DFT results

| Compound | Space group | Functional | Elastic constant (C11) [GPa] | Elastic constant (C12) [GPa] | Elastic constant (C13) [GPa] | Elastic constant (C33) [GPa] | Elastic constant (C44) [GPa] | Elastic constant (C66) [GPa] |
|---|---|---|---|---|---|---|---|---|
| Y<sub>5</sub>AgSi<sub>2</sub> | I4/mcm, #140 | r2SCAN | 127 | 32.3 | 43.6 | 102 | 24.3 | 36.2 |
| Sr<sub>10</sub>As<sub>4</sub>O<sub>3</sub> | I4/mmm, #139 | r2SCAN+rVV10 | 89.5 | 24.3 | 30.4 | 88.0 | 26.0 | 25.3 |